Mg₄In₁₄Sb₁₇ (space group No. 119) was studied in r2SCAN+rVV10, where its calculated density equals 5.29 g cm⁻³, its energy above the lowest-energy combination of other phases equals 22 meV atom⁻¹, its crystal binding energy relative to isolated atoms equals 2.84 eV/atom and its density of states at the Fermi level equals 0.14 per eV per atom.
Mg2Nb3W5 (space group P21/m) was studied in r2SCAN, where its calculated density equals 11.95 g cm⁻³, its energy above the lowest-energy combination of other phases equals 51 meV atom⁻¹, its crystal binding energy relative to isolated atoms equals 6.25 eV/atom and its density of states at the Fermi level equals 0.46 per eV per atom.
Within r2SCAN, Ba₂NiAlN₃ (space group No. 61) is found to have a calculated density of 5.21 g cm⁻³, an energy above the lowest-energy combination of other phases of 34 meV atom⁻¹ and a crystal binding energy relative to isolated atoms of 4.70 eV/atom.
Sr₂PtZn₃ (space group No. 8) was studied in r2SCAN, where its calculated density equals 6.63 g cm⁻³, its crystal binding energy relative to isolated atoms equals 2.77 eV/atom and its density of states at the Fermi level equals 0.566 per eV per atom.